triclinic Pt7Cu4 (space group No. 2) was studied in MEAM (force field), where its unit-cell volume equals 154.9 Å³ and its number of atoms in the cell equals 11.
Within BEEF-vdW, LaPtGeSi (space group Cmcm) is found to have a unit cell volume of 332.3 Å³ and a number of atoms in the cell of 16.
rhombohedral ErAlB2O6 (space group No. 148) was studied in r2SCANh, where its unit cell volume (hexagonal axes) equals 288.2 Å³ and its number of formula units Z equals 3.
Within DFT (PBEsol), Mg2CdHgSe4 (space group Pm) is found to have a unit cell volume of 224.8 Å³ and a number of atoms in the cell of 8.
BeAg2SiTe4 (space group I-42m) was studied in mBEEF, where its volume of the unit cell equals 446.3 Å³ and its number of atoms in the cell equals 16.
rhombohedral Re3CN (space group No. 166) was studied in r2SCAN meta-GGA, where its volume of the unit cell (hexagonal axes, 30 atoms) equals 334.2 Å³ and its volume per atom equals 11.14 Å³.
triclinic HFeO2 (space group No. 1) was studied in r2SCAN+rVV10, where its cell volume V (Z = 2) equals 72.79 Å³.
Pb4Te3S (space group Pm-3m) was studied in DFT-LDA, where its conventional cell volume equals 242.6 Å³ and its number of formula units Z equals 1.
Within HSE06 hybrid DFT, Ba8Zn4N4SbAs2P (space group Cm) is found to have a conventional cell volume of 1063 Å³ and a number of atoms in the cell of 40.
Within r2SCAN+rVV10, Ba2Cd2SbAs2 (space group C2/m) is found to have a cell volume V of 849.8 Å³ and a number of atoms in the cell of 28.
monoclinic WMo2Te6 (space group No. 12) was studied in r2SCAN+rVV10, where its unit cell volume equals 465.2 Å³, its number of atoms in the cell equals 18 and its volume per atom equals 25.85 Å³.
Within SevenNet-0 (machine-learned potential), trigonal Ni2SSe (space group No. 156) is found to have a unit cell volume of 67.63 Å³ and a number of formula units Z of 1.
tetragonal BaAuGa2Al (space group No. 119) was studied in HSE06 hybrid DFT, where its unit-cell volume equals 226.1 Å³ and its number of atoms in the cell equals 10.
monoclinic mercury(II) tungstate (HgWO4) (space group No. 15) was studied in r2SCAN+D4, where its unit cell volume (Z = 4) equals 324.2 Å³ and its volume per atom equals 13.51 Å³.
Within GFN1-xTB (tight binding), AlB3N2P2 (space group R3m) is found to have a conventional cell volume (hexagonal axes, 24 atoms) of 251.6 Å³.
Within r2SCAN meta-GGA, orthorhombic Ni2CoTe4 (space group No. 74) is found to have a cell volume of 595.8 Å³ and a number of formula units Z of 4.
orthorhombic MnBiO4 (space group No. 63) was studied in DFT (PBEsol), where its volume of the unit cell (24 atoms) equals 282.1 Å³.
alpha-quartz-type GaAsO4 (space group P3121) was studied in DFT-LDA, where its unit cell volume (18 atoms) equals 234.5 Å³ and its volume per atom equals 13.03 Å³.
Within HSE06+D3, orthorhombic HfGeTe4 (space group No. 36) is found to have a cell volume (Z = 4) of 652.8 Å³.
MoSSe (space group P63mc) was studied in DFT-LDA, where its unit cell volume (6 atoms) equals 108.3 Å³ and its volume per atom equals 18.05 Å³.
Within HSE06 hybrid DFT, tetragonal Zn2InGa (space group No. 123) is found to have a cell volume V of 75.08 Å³, a number of formula units Z of 1 and a volume per atom of 18.77 Å³.
tetragonal LaYAg2Sb4 (space group No. 99) was studied in r2SCAN+rVV10, where its unit-cell volume equals 202.5 Å³, its number of formula units Z equals 1 and its volume per atom equals 25.31 Å³.
Within r2SCAN meta-GGA, monoclinic Pr2MgNiO6 (space group No. 14) is found to have a volume of the conventional unit cell (20 atoms) of 225.2 Å³.
Within r2SCAN+U, sarcopside-type iron(II) phosphate is found to have a unit cell volume of 303.7 Å³ and a number of formula units Z of 2.